Computed values

compound	space group	theory	result
CrRh4Ir	Cmmm, orthorhombic	r²SCAN + SOC	orbital moments (spins along b, Cr) 0.044 μB
CrCoNiRh	Pmmm, orthorhombic	r²SCAN + SOC	orbital moments (spins along c, Ni) 0.024 μB
RbVP2O7	P21/c, monoclinic	r²SCAN + SOC	orbital moments (spins along b, V) -0.031 μB
Hf2Fe3Sn	P63/mmc, hexagonal	r²SCAN + SOC	orbital moments (spins along c, Fe) 0.058 μB; orbital moments (spins along a, Fe) 0.071 μB
CrMoSe2S2	P-6m2, hexagonal	r²SCAN + SOC	orbital moments (spins along c, Se) 0.003 μB; orbital moments (spins along [210], Se) 0.004 μB
TiFeP	P-62m, hexagonal	r²SCAN + SOC	orbital moments (spins along c, Ti) 0.000 μB
MnCo2CuN	P4/mmm, tetragonal	r²SCAN + SOC	orbital moments (spins along a, Cu) 0.008 μB; orbital moments (spins along a, N) 0.002 μB
CrMn2Pt9	P4/mmm, tetragonal	r²SCAN + SOC	orbital moments (spins along a, Cr) 0.128 μB; orbital moments (spins along a, Mn) 0.020 μB